formula, space group, functional, Hill shear modulus [GPa], Hill-averaged Young's modulus [GPa], isotropic Poisson ratio (VRH)
TiSi6C7, "Imm2, no. 44", GFN1-xTB (tight binding), 106.0, 268.4, 0.266